Simulation summary

intermetallic MgLaPt$_2$Al$_2$ (P-3m1); PET-MAD-S 1.6 (machine-learned potential); lowest Γ-point phonon frequency excluding acoustic modes (imaginary reported as negative): 66.30 cm-1